r2SCAN predicts that SrCaMgIn [F4̄3m] (remark: metallic, and in good metals electrons carry most of the heat) has a bulk modulus divided by modulus of rigidity of 1.53, a speed of sound (longitudinal) of 3.96 km s⁻¹, a transverse elastic wave velocity v_t of 2.34 km s⁻¹, a mean sound speed of 2.59 km s⁻¹, a characteristic Debye temperature Θ of 244 K and a minimum lattice contribution to the thermal conductivity of 0.48 W/mK.
r2SCAN+U gives Sr₃Fe₂HfO₉ [P3̄m1] (remark: metallic, and in good metals electrons carry most of the heat) a bulk modulus divided by modulus of rigidity of 1.69, a speed of sound (longitudinal) of 6.79 km s⁻¹, a transverse elastic wave velocity v_t of 3.91 km s⁻¹, a mean sound speed of 4.34 km s⁻¹, a characteristic Debye temperature Θ of 561 K and a minimum lattice contribution to the thermal conductivity of 1.5 W/mK.